First-principles data

According to r²SCAN+rVV10, WO2F (No. 123) has a lowest plasma energy ħω_p over all polarisations of 3.32 eV, an α_sol (flat surface) of 27 %, a plasmonic quality factor −ε1/ε2 at 633 nm of 8.63, a reflectance R at λ = 633 nm of 70 %, a T_vis (daylight, 10 nm thick film) of 94 % and a difference in reflectivity between polarization directions at a wavelength of 633 nm of 70 points.

According to DFT-PBE, Ga2Pt2Y (No. 139) (wavelength: 633, thickness: 10) has a lowest plasma energy ħω_p over all polarisations of 5.31 eV, a reflectance R at λ = 633 nm of 68 %, a plasmonic quality factor −ε1/ε2 at 633 nm of 1.12, a CIELAB lightness of 73, a red–green coordinate a* of 20 and a b* (yellowness/blueness) of 4.